Computed values

compound	symmetry	functional	result	measured
AcBiCd₂O₆	R3	HSE06 hybrid DFT	calculated least direct gap 2.27 eV; calculated band gap with spin-orbit coupling 2.14 eV; calculated least direct gap with spin-orbit coupling 2.28 eV	-
AgGaS2	P3m1	QSGW	calculated band gap 2.3 eV	AgGaS2 (chalcopyrite, I-42d): band gap 2.7 eV (298 K)